Calculated properties

r2SCAN0 run on ordered CaBiO2I0.25Br0.5Cl0.25 (P1) (remark: doubtful: it includes the strain energy of another functional's geometry) finished: energy of mixing ΔE_mix (reference states: Ca4Bi4O8IBr3 and Ca4Bi4O8ICl3, both in space group Cm) = 1.422 meV atom⁻¹